Computed values

tetragonal SrZn2As2 (space group #139); r2SCAN shifted to the HSE06 gap; n_o(589 nm): 3.78; refractive index for 589 nm light polarised parallel to the c-axis: 4.24
tetragonal Sc5Co4Rh (space group #123); r²SCAN; enthalpy of formation: -0.5 eV per atom
Sb2OF8 (space group P2/c); r2SCAN+rVV10; convex hull distance ΔE_hull: 60 meV atom⁻¹; crystal binding energy relative to isolated atoms: 3.67 eV per atom; crystal density: 4.54 g/cm^3; formation enthalpy with spin-orbit coupling: -2.253 eV per atom
tetragonal La5InS8 (space group #82), temperature: 300 K; r²SCAN; phonon thermal conductivity (κ_ph): 1.1 W/m·K; lattice thermal conductivity without isotope scattering: 1.1 W/m·K; phonon thermal conductivity κ_ph in grains of size 100 nm: 0.91 W/m·K; thermal diffusivity due to phonons: 0.71 mm²/s; isochoric heat capacity Cv: 1.60 MJ/(m³ K); C_v-weighted anharmonic phonon linewidth as % of frequency: 3.3
hexagonal BaMo3Te3 (space group #176); r2SCAN+rVV10; single-crystal elastic constant C11: 74.9 GPa; single-crystal elastic constant C12: 35.3 GPa; single-crystal elastic constant C13: 34.5 GPa; single-crystal elastic constant C33: 184 GPa; single-crystal elastic constant C44: 42.3 GPa
monoclinic C9H17NO6 (space group #4); r2SCAN+rVV10; number of electrons in occupied 2p states per C atom: 2.7; band center ε_2p − E_VBM of occupied C states: -4.68 eV; number of electrons in occupied 1s states per H atom: 0.6; band center ε_1s − E_VBM of occupied H states: -5.27 eV; number of electrons in occupied 2p states per O atom: 4.7; band center ε_2p − E_VBM of occupied O states: -3.18 eV
cubic NaLaRuH6 (space group #216); r²SCAN; bulk modulus B: 62 GPa
BiMnS2Br (space group C2/m), at 300 K; r²SCAN; phonon thermal conductivity (κ_ph): 1.2 W/m·K; lattice thermal conductivity without isotope scattering: 1.2 W/m·K; phonon thermal conductivity κ_ph in grains of size 100 nm: 0.95 W/m·K; thermal diffusivity due to phonons: 0.73 mm²/s; isochoric heat capacity Cv: 1.65 MJ/(m³ K); C_v-weighted anharmonic phonon linewidth as % of frequency: 5.3
La3MgZn2 (space group P4/mmm); r²SCAN; small-sphere absorption in water over the 400–700 nm range: 19 μm²/μm³; small-sphere absorption in water over the 700–1350 nm range: 4.6 μm²/μm³
monoclinic La2Ag3In (space group #8); r2SCAN+D3(BJ); density of states N(E) averaged over approximately E_F ± 0.2 eV: 0.651 states/eV per atom
C16H20S2Si2 (space group P21/c); r2SCAN+rVV10; m_h* along c: 8.5 m0; m_h* along b: 15 m0
orthorhombic Li3TcH6 (space group #58); r²SCAN; optical reflectivity R at 450 nm: 19 %; optical reflectivity R at 550 nm: 24 %; optical reflectivity R at 633 nm: 31 %; optical reflectivity R at 650 nm: 33 %
Sc3GaN2 (space group P63/mmc), (10-11) surface; r2SCAN+rVV10; E_surf: 1.8 J m⁻²
Ba2HgAs2 (space group Ibam); r2SCAN+rVV10; crystal density: 6.36 g/cm^3; E_hull (compound itself excluded from the hull): 52 meV atom⁻¹; crystal binding energy relative to isolated atoms: 3.30 eV per atom
triclinic C16H6CuN8 (space group #2); r2SCAN+rVV10; K/G: 2.03; longitudinal wave speed c_L: 3.61 km/s; S-wave velocity V_S: 1.97 km/s; average sound velocity: 2.19 km/s; Debye temp.: 284 K; minimum lattice thermal conductivity: 0.80 W/m·K
orthorhombic Mg6Rh5Ag (space group #65); r²SCAN; single-crystal elastic constant C11: 205 GPa; single-crystal elastic constant C12: 59.9 GPa; single-crystal elastic constant C13: 89.1 GPa; single-crystal elastic constant C22: 204 GPa; single-crystal elastic constant C23: 89.1 GPa; single-crystal elastic constant C33: 171 GPa